CaMg₂WN₄ (Pmn2₁)
functional: r²SCAN
hydrostatic piezoelectric charge coefficient: 3.7 pC/N
minimum principal converse piezoelectric coefficient d with the field along the polar axis: -8.4 pC/N
largest shear component of the piezoelectric tensor dij: 18.3 pC/N
maximum thickness-shear electromechanical coupling coefficient k²: 13.9 %
clamped-film sensing figure of merit: 13.0 GV/m